| formula | space group | system | method | remark | result | experimental value |
|---|---|---|---|---|---|---|
| YFe2SiP | I4mm, no. 107 | - | HSE06 | - | computed band gap 0.0 eV | - |
| IrB3 | P-6m2, no. 187 | - | r2SCAN | - | nearest neighbours (B–B) 1.59 Å; nearest neighbours (Ir–B) 2.26 Å | - |
| RbAlAs2O7 | P-1, no. 2 | - | r2SCAN+SOC | - | valence spin splitting 0.00 meV; valence spin splitting coefficient α 0.00 eV Å; conduction spin splitting 0.00 meV; conduction spin splitting coefficient α 0.00 eV Å | - |
| C6H4O4N2·H2O | P-1, no. 2 | - | a fit to the RPA's screening (on r2SCAN's bands) | - | inverse range of the screening 1.36 Å⁻¹ | - |
| Ti5NbBi2 | I4/mmm, no. 139 | - | r2SCAN | - | mean Bader charge (Ti) 0.64 e; mean Bader charge (Nb) -0.71 e; mean Bader charge (Bi) -1.24 e | - |
| LiLa3GeS7 | P63, no. 173 | - | r2SCAN shifted to the HSE06 gap | - | onset of direct absorption at 1 per μm 3.31 eV; computed onset above band gap 0.47 eV; onset of direct absorption at 10 per μm 3.52 eV; direct absorption at 589 nm 0.00 per μm; efficiency of an ideal solar cell 0.5 μm thick by direct absorption 2.4 % | - |
| AgPdP2O7 | C2, no. 5 | - | r2SCAN | - | electron mass (along b) 0.98 m_e; electron mass (at 10° from the normal to the bc plane) 22 m_e | - |
| C16H12BClN2 | P21, no. 4 | - | r2SCAN+rVV10 | - | mean Bader charge (C) 0.00 e; mean Bader charge (H) 0.11 e; mean Bader charge (B) 2.21 e; mean Bader charge (N) -1.58 e; mean Bader charge (Cl) -0.27 e | - |
| β-LaSc3(BO3)4 | R32 | at 300 K | r2SCAN | - | lattice thermal conductivity (a) 2.9 W/(m K); lattice thermal conductivity (b) 2.9 W/(m K); lattice thermal conductivity (c) 2.7 W/(m K) | LaSc3(BO3)4 (monoclinic, C2/c): thermal conductivity 3.2 W/(m K) (single crystal, 300 K, undoped); LaSc3(BO3)4 (phase not stated): thermal conductivity 3.52 W/(m K) (undoped host) |
| Zr2(PO4)2(SO4) (zirconium phosphate sulfate) | Cc, no. 9 | - | r2SCAN | - | hole Frohlich coupling 8.73; mean longitudinal polar phonon 81 meV | - |
| CaSeO4 (calcium selenate) | I41/a, no. 88 | V(O) | r2SCAN with HSE06 band edges | further charges may be stable | transition level above valence band (+2/0) 1.61 eV; transition level below conduction band (+2/0) 4.17 eV | - |
| Ba3Pd2In9 | Immm, no. 71 | - | r2SCAN | - | resistivity times mean free path along worst axis 40.5 ×10⁻¹⁶ Ω m² | - |
| Co2ZnPb | Immm, no. 71 | - | PBEsol+DMFT | - | computed band gap 0.0 eV | - |
| 12H polytype of cadmium diiodide | P-3m1, no. 164 | ultrathin sheet, 1L | HSE06+D3 | - | cleavage energy 0.1 J/m² | - |
| MnP4O11 | P21/c, no. 14 | - | the RPA on the spins' coupling (on r2SCAN+U's orbitals) | too small to rank the orders | lead of parallel spins by the RPA 0.0 meV per magnetic atom | - |
| La3Ni8Ag | R3m, no. 160 | - | r2SCAN | - | interband ε2 (0.5 eV) 61; interband ε2 (0.75 eV) 54; interband ε2 (1 eV) 50; interband ε2 (1.25 eV) 46; interband ε2 (1.5 eV) 31; interband ε2 (2 eV) 22 | - |
| NaBa2AgO4 | P4/mmm, no. 123 | - | r2SCAN | - | energy above hull 0.0 meV/atom; cohesive energy 4.29 eV/atom; density 5.82 g/cm³ | - |
| CsTmZnTe3 | Cmcm | Ba on Cs's site, in the growth that favours it most | r2SCAN+rVV10 with HSE06 band edges | - | formation energy with Fermi level at valence band top (charge +1) -0.39 eV; formation energy with Fermi level at valence band top (charge -1) 3.38 eV | - |
| MnVSbO6 | Pbcn, no. 60 | - | r2SCAN+U | without LO-TO splitting | highest zone-center phonon 846 cm⁻¹ | - |
| FeCu3 | P4/mmm, no. 123 | - | r2SCAN | - | absorption of a small sphere in water (400 to 700 nm) 19 μm²/μm³; absorption of a small sphere in water (700 to 1350 nm) 3.8 μm²/μm³ | - |
| YScO3 (yttrium orthoscandate) | P63cm, no. 185 | Co(Sc) | r2SCAN with HSE06 band edges | - | zero phonon line (electron capture at charge 0) 2.65 eV; relaxation energy (electron capture at charge 0) 0.93 eV; mean phonon energy (electron capture at charge 0) 66 meV; lower bound on the Huang Rhys factor (electron capture at charge 0) 14.2; classical barrier to nonradiative capture (electron capture at charge 0) 0.79 eV; emission peak if radiative (electron capture at charge 0) 1.72 eV | - |
| Ba3GaAlSn2 | Imm2, no. 44 | - | r2SCAN | - | shear modulus 22.3 GPa; Young's modulus 54.7 GPa; Poisson ratio 0.23; density 4.98 g/cm³; hydrostatic bulk modulus 33.5 GPa; universal anisotropy index 0.32 | - |
| ScTiSbO6 | P-31c | Pm on Sc's site, in the growth that favours it most | r2SCAN with HSE06 band edges | - | formation energy with Fermi level at valence band top (charge 0) 0.25 eV | - |
| HfNb | Fd-3m | - | PBEsol+DMFT | - | largest lasting moment of a d shell in the paramagnet 0.150 μB; largest instantaneous moment of a d shell 1.755 μB; mass enhancement of the quasiparticles 1.065 | - |